DFT results

| Compound | Space group | Theory | Unit cell volume (16 atoms) [Å³] | Volume per atom [Å³] |
|---|---|---|---|---|
| GaTi<sub>4</sub>N<sub>3</sub> | P6<sub>3</sub>/mmc, No. 194 | r2SCAN | 178.6 | 11.16 |